Q: What does r²SCAN+rVV10 give for triclinic C28H20Cl8N4O10 (P-1)?
A: The energy above hull is 459 meV/atom, the cohesive energy is 4.73 eV/atom and the density is 1.75 g/cm³.

Q: What does r2SCAN give for tetragonal francium strontium fluoride Fr2SrF4 (I4/mmm)?
A: The energy above hull is 7 meV/atom, the density is 5.85 g/cm³ and the formation energy with spin-orbit coupling is -3.389 eV/atom.